DFT results

With r2SCAN meta-GGA, we obtain for Ac1 Ag2 B1 S4 in I222 an average Bader charge of Ag of 0.35 e, an average Bader charge of Ac of 2.11 e, an average Bader charge of B of 1.62 e and an average Bader charge of S of -1.11 e. With r2SCAN meta-GGA, we obtain for the Sr-Pt-Au compound Sr2PtAu2 in C2/m a ρλ figure of merit along the worst transport axis of 40.8 ×10⁻¹⁶ Ω m². Calculations on calcium platinum neptunium oxide (CaPtNpO6) in P-31c with r2SCAN meta-GGA yield an electron DOS effective mass of 7.6 m0, an effective density of states in the conduction band at 300 K of 5.3e+20 per cm³, an energy separation to the next conduction band of the same spin of 0.00 eV, a separation between the spin-up and spin-down conduction band minima of 0.09 eV, an effective mass of holes of 2.7 m0 and a density of states effective mass of holes of 3.1 m0. Calculations on zirconium germanide (ZrGe) in Pnma with r2SCAN meta-GGA yield a cell volume per atom of 18.8 A^3/atom. With r2SCAN+rVV10, we obtain for the Ba-Ag-Au compound Ba8AgAu3 in R-3m a volume scaling exponent of the magnetic moment of -1.87 and a K of 12.0 GPa. With HSE06 hybrid DFT, we obtain for Ge_{Ga} in Ru-Ga compound RuGa2 in Fddd a (0/+) defect level above the top of the valence band of 0.58 eV and a donor ionization energy (0/+) of 0.00 eV. Calculations on electrons in CaMg2ZnF8 in Cmmm with HSE06 with spin–orbit coupling yield a thermoelectric power (TEP) at 600 K with doping of 1e+18 per cubic centimetre of -506 μV K⁻¹, a thermoelectric power (TEP) at 600 K with doping of 1e+19 per cubic centimetre of -310 μV K⁻¹ and a thermoelectric power (TEP) at 600 K with doping of 1e+20 per cubic centimetre of -133 μV K⁻¹. Calculations on Rb4OsN3 in P-1 with r2SCAN+rVV10 yield a minimum Os–N interatomic distance of 1.78 Å and a minimum Rb–N interatomic distance of 2.85 Å. Calculations on ordered Ta0.5Nb0.5I3Br in C2 with DFT-LDA (remark: doubtful: the gap is so narrow that the bands may be inverted) yield a directionally averaged hole effective mass (harmonic mean) of 0.762 m0. With r2SCAN with spin–orbit coupling, we obtain for zirconium manganese arsenide (ZrMnAs2) in P4/nmm a Zr orbital magnetic moment (spin quantization axis along c) of -0.001 μ_B. With r2SCAN meta-GGA, we obtain for lithium lanthanum platinum silicide (LiLa2Pt4Si3) in P-4m2 a DOS at EF with SOC of 0.47 per eV per atom and an E_coh with spin-orbit coupling of 5.51 eV/atom. Calculations on ordered LaMg0.8Zn0.2 in P4/mmm with r2SCAN meta-GGA yield a principal component of the electric field gradient at the zinc site of -0.23 ×10²¹ V/m², an electric field gradient asymmetry η at the zinc nucleus of 0.00, an absolute value of the nuclear quadrupole coupling constant of zinc of 0.687 MHz and a highest NQR transition frequency for Zn of 0.206 MHz. Calculations on the Sr 3d5/2 core level of SrGe4O9 in P321 with HSE06 hybrid DFT yield an EB measured from E_VBM of 129.98 eV. Calculations on CuIn2AsSe2 in I-4m2 with r2SCAN+rVV10 yield an imaginary part of the dielectric constant due to interband transitions at 3 eV of 5.9 and an imaginary part of the dielectric constant due to interband transitions at 5 eV of 11. With r2SCAN with HSE06 band edges, we obtain for N on O's site in Cd3(AsO4)2 in P21/c (site 4e at 0.08 0.57 0.67, in the growth that favours it most) (remark: further charges may be stable) a defect formation energy at the valence band maximum (q = +3) of -0.60 eV, a defect formation energy at the valence band maximum (q = +2) of 0.56 eV, a defect formation energy at the valence band maximum (q = +1) of 2.54 eV, a defect formation energy at the valence band maximum (q = 0) of 3.61 eV and a defect formation energy at the valence band maximum (q = -1) of 5.69 eV. With r2SCAN+rVV10, we obtain for K2ZnSiTe4 in I-42m an absolute value of the nuclear quadrupole coupling constant of zinc of 3.40 MHz, a highest NQR transition frequency for Zn of 1.02 MHz, a principal component of the electric field gradient at the silicon site of -0.39 ×10²¹ V/m², an electric field gradient asymmetry η at the silicon nucleus of 0.00, a principal component of the electric field gradient at the tellurium site of 44.8 ×10²¹ V/m² and an electric field gradient asymmetry η at the tellurium nucleus of 0.61.